{"compound": "Ir2CrGa", "space_group": "I4/mmm", "method": "DFT-r2SCAN", "mean atomic volume [Å³/atom]": 14}
{"compound": "Pt₂Cu₂InSn", "space_group": "I4mm, tetragonal", "method": "DFT-HSE06", "mean atomic volume [Å³/atom]": 17}
{"compound": "GeOsS", "space_group": "P2₁2₁2₁, orthorhombic", "method": "r²SCAN+rVV10", "mean atomic volume [Å³/atom]": 16}
{"compound": "ordered Sn₀.₅Ge₁.₅O₃", "space_group": "R3, rhombohedral", "system": "at 1.5 GPa", "method": "optB88-vdW", "mean atomic volume [Å³/atom]": 14}
{"compound": "CuSnSb₂", "space_group": "I4̄2d, tetragonal", "system": "+1.5% biaxial strain in the (001) plane", "method": "SevenNet-l3i5 (machine-learned potential)", "mean atomic volume [Å³/atom]": 30}
{"compound": "CrCu₂ZnN", "space_group": "P4/mmm, tetragonal", "system": "-1.5% biaxial strain in the (001) plane", "method": "DFT-r2SCAN", "remark": "doubtful", "mean atomic volume [Å³/atom]": 12}
{"compound": "Mg2Al3B10", "space_group": "P6/mmm", "method": "DFT-r2SCAN", "mean atomic volume [Å³/atom]": 9}
{"compound": "ordered Mg₀.₅Zn₀.₂₅Cd₀.₂₅Te", "space_group": "Pm, monoclinic", "method": "r²SCAN+SOC", "mean atomic volume [Å³/atom]": 33}